| crystal | space group | method | result |
|---|---|---|---|
| YTi(PO4)2 | C2, #5 | r2SCAN+U | magnetisation 0.081 T |
| calcium ruthenium trioxide | I4/mcm, #140 | r²SCAN | magnetisation 0.41 T; spin polarisation at Fermi level -100 % |
| NbNi8Pt3 | P3m1, #156 | r²SCAN | magnetisation 0.37 T; spin polarisation at Fermi level -34 % |
| Ba4Ag6F19 | I23, #197 | r²SCAN | magnetisation 0.13 T; spin polarisation at Fermi level -100 % |
| La15GdO24 | C2, #5 | r²SCAN | magnetisation 0.11 T |
| MnCrBr6 | C2/m, #12 | r2SCAN+U+rVV10 | magnetisation 0.36 T; spin polarisation at Fermi level 100 % |
| La2Ge | Pnma, #62 | r²SCAN | magnetisation 0.079 T; spin polarisation at Fermi level 22 % |
| Ba6Pd2Zn | P-31m, #162 | r²SCAN | magnetisation 0.002 T; spin polarisation at Fermi level 2 % |
| PaU4O10 | I4/m, #87 | r2SCAN+U | magnetisation 0.51 T; spin polarisation at Fermi level 100 % |
| La2RhIr3P4 | P-4m2, #115 | r²SCAN | magnetisation 0.019 T; spin polarisation at Fermi level 14 % |
| CoRhP | Pnma, #62 | r²SCAN | magnetisation 0.24 T; spin polarisation at Fermi level -47 % |
| europic fluoride | P-3m1, #164 | r²SCAN | magnetisation 1.13 T |
| BaCu2CoSe4 | Ama2 | r²SCAN | magnetisation 0.11 T; spin polarisation at Fermi level 9 % |
| PuMgRuRh | F-43m, #216 | r²SCAN | magnetisation 0.71 T; spin polarisation at Fermi level 74 % |
| CuZnF4 | I-4 | r²SCAN | magnetisation 0.13 T |
| Hf6CrBi2 | P-62m | r²SCAN | magnetisation 0.15 T; spin polarisation at Fermi level 19 % |